Computed values

Zr2FeP (space group P2_1/m) / r2SCAN meta-GGA / mean atomic volume 17.1 Å^3/atom
PbTe0.743S0.257 (space group Fm-3m), random solid solution / r²SCAN+rVV10 / mean atomic volume 32.3 Å^3/atom
Sr6PdSb2 (space group P-62m) / r²SCAN+rVV10 / mean atomic volume 35.5 Å^3/atom
CsRbMn2Br6 (space group C2/c) / r²SCAN+U+rVV10 / mean atomic volume 38.1 Å^3/atom